Computed values

Calculations on Y8As3PSe3 (R-3m) with r2SCAN+rVV10 yield a resistivity times mean free path along worst axis of 27.8 ×10⁻¹⁶ Ω m².